pyrite-type RuS$_2$
functional: derived from our DFT code (r2SCAN) and from the RPA on formation and cohesion (on r2SCAN's orbitals)
excess of the RPA's formation energy over the functional's: 0.043 eV per atom

Ta$_5$Sn (Cmmm)
functional: derived from VASP (r2SCAN) and from the RPA on formation and cohesion (on r2SCAN's orbitals)
excess of the RPA's formation energy over the functional's: -0.026 eV per atom